Calculated properties

Crystal & Symmetry & Functional & Result \\
\hline
Ca5Si3 & I4/mcm & r2SCAN & mean Bader charge on calcium atoms 1.32 e; mean Bader charge on silicon atoms -2.20 e \\
Ti4VIr3 & Pmmm & r2SCAN & mean Bader charge on titanium atoms 1.34 e; mean Bader charge on vanadium atoms -0.03 e; mean Bader charge on iridium atoms -1.77 e \\
Ca$_{3}$Ga$_{9}$Ge$_{2}$ & No. 71 & r2SCAN & mean Bader charge on calcium atoms 1.37 e; mean Bader charge on gallium atoms -0.33 e; mean Bader charge on germanium atoms -0.56 e \\
Mn4CuAlC2 & P-6m2 & r2SCAN & mean Bader charge on manganese atoms 0.69 e; mean Bader charge on copper atoms -0.37 e; mean Bader charge on aluminum atoms 0.32 e; mean Bader charge on carbon atoms -1.35 e \\